{"compound": "RbAlBrCl5", "space_group": "P1, No. 1", "method": "r²SCAN+D3(BJ)-ATM", "mean electronic relative permittivity": 2.426, "long-wavelength refractive index (mean over directions)": 1.558}